First-principles data

HfNi₄Li (F-43m, no. 216); LDA; cell volume (Z = 4) 284.9 Å³
CdZnTe₂ (R3m, no. 160); r2SCAN+rVV10; cell volume (hexagonal axes) 375.5 Å³; number of atoms in the cell 12; volume per atom 31.29 Å³
Mg₄Ga₅Sn (P4/mmm, no. 123); r²SCAN; cell volume (Z = 1) 194.6 Å³
SrZnSb3 (P21/m); r²SCAN; cell volume (Z = 2) 310.8 Å³
Zn₄Ga₂O₇ (P6₃/mmc, no. 194); GGA-PBEsol; cell volume (26 atoms) 291.0 Å³
WIr₂Al₈ (Immm, no. 71); r²SCAN; cell volume 331.8 Å³; number of formula units Z 2
NdYSbTe₃ (Pmm2, no. 25); r²SCAN; cell volume (6 atoms) 178.1 Å³
W₂Cr₅ (C2/m, no. 12); r²SCAN; cell volume 179.3 Å³; number of atoms in the cell 14